First-principles data

Calculations on Cr<sub>3</sub>RhIr<sub>2</sub> [Imma] with r²SCAN yield a minimum Cr–Ir interatomic distance of 2.65 Å and a minimum Cr–Rh interatomic distance of 2.66 Å.
With r²SCAN, we obtain for Hf<sub>2</sub>CuSi<sub>2</sub> [P4/mbm] a calculated VBM–CBM gap of 0.00 eV.
Calculations on ordered Hf<sub>0.5</sub>Ti<sub>0.5</sub>N [R-3m] with the bands' velocities (r²SCAN, with PBEsol's spin-orbit correction) yield a ħω_p (r2SCAN, incl. any SOC correction) of 7.05 eV.
Calculations on the (101) surface of Ba2Zn3As2O2 [I4/mmm] (ending in As over Zn, from the bulk band edges) with HSE yield a surface electron affinity (EA) of 2.96 eV.